Calculations on TiSi3C4 [Pmm2] ((001) plane strained biaxially by +1%) with DFT (PBEsol) (remark: without LO-TO splitting) yield an ω_max(Γ) of 821 1/cm.